r2SCAN meta-GGA run on AgMg2AlSe4 (No. 121) finished: mass per unit volume = 4.070 g cm⁻³, mean nearest-neighbour distance = 2.474 Å, lattice parameter along the a axis = 5.996 Å, c-axis lattice parameter = 11.34 Å, mean bond length between the Mg site and its 4 nearest neighbours = 2.571 Å
r2SCAN meta-GGA run on Mg2SnO4 (Cmc21) finished: mass per unit volume = 5.150 g cm⁻³, mean nearest-neighbour distance = 2.053 Å, lattice parameter along the a axis = 3.001 Å, b-axis length = 9.909 Å, c-axis lattice parameter = 10.03 Å, mean bond length between the Sn site and its 6 nearest neighbours = 2.077 Å [measured: Mg2SnO4 (Fd-3m): density 4.74 g/cm³]